Computed values

O in hcp Co at 450 K by r2SCAN meta-GGA => strongest segregation energy -0.650 eV, solute-induced volume change ΔV per solute atom 9.749 Å3